Simulation summary

Calculations on delafossite CuInO2 [R-3m] with r2SCAN+rVV10 (remark: the highest polar mode's) yield a TO phonon at Γ of 625 cm⁻¹.

With optB86b-vdW, we obtain for cubic aluminium antimonide a TO phonon at Γ of 308 cm⁻¹. Experimentally, it has a zone-centre TO phonon of 318 cm⁻¹ (ZnS structure, infrared reflectivity oscillator fit).

With BLYP, we obtain for trigonal dilithium hexafluorozirconate (remark: the highest polar mode's) a TO phonon at Γ of 467 cm⁻¹.

With DFT-r2SCAN, we obtain for orthorhombic potassium triniobate [#63] (remark: the highest polar mode's) a TO phonon at Γ of 993 cm⁻¹.

With PET-MAD, harmonic, on a structure that the potential relaxed and DFT didn't, we obtain for diamond-cubic germanium [#227] a TO phonon at Γ of 286 cm⁻¹ and a LO phonon at Γ of 286 cm⁻¹. Experimentally, it has a zone-centre TO phonon of 300 cm⁻¹ (diamond, degenerate with LO) and a zone-centre LO phonon of 298 cm⁻¹ (diamond, 290 K).